{"compound": "Mn3Fe", "space_group": "I4/mmm", "method": "DFT-r2SCAN", "NN Mn–Fe separation [Å]": 2.61, "smallest manganese–manganese separation d_min [Å]": 2.63}
{"compound": "a-Al0.91Hf0.09O1.545", "method": "r2SCAN+rVV10", "remark": "a learned potential made the glass", "density [g/cc]": 3.894, "modulus of elasticity [GPa]": 152.685, "mean cation coordination number": 4.726, "average distance between bonded atoms [Å]": 1.845, "energy of formation [eV/atom]": -3.265}